{"compound": "C13H17NO3", "space_group": "P-1", "method": "r²SCAN+SOC", "Eg (r2SCAN+SOC) [eV]": 3.12}